Calculated properties

Formula & Symmetry & Theory & D(E_F) with spin-orbit interaction [per eV per atom] \\
\hline
orthorhombic Ti3V3Sn2 & Pmm2 & DFT-r2SCAN & 0.84 \\
orthorhombic Li6MgSn2 & Pnnm & DFT-r2SCAN & 0.12 \\